Calculated properties

formula; space group; theory; fixed-lattice dE_CBM/dT at 300 K [meV/K]; zero-point renormalization of the conduction band minimum at fixed lattice parameters [meV]; electron–phonon renormalisation of the conduction band minimum at 300 K with fixed lattice parameters [meV]
NdTm3S6; P21/m; DFT-r2SCAN; -0.11; -51; -70
δ-strontium metasilicate; -; DFT-r2SCAN; -0.39; -202; -269
Cu2S3SeSiZn; Cm, monoclinic; DFT-r2SCAN; -0.21; -47; -87
chalcopyrite magnesium germanium arsenide; -; DFT-r2SCAN; -0.20; -23; -69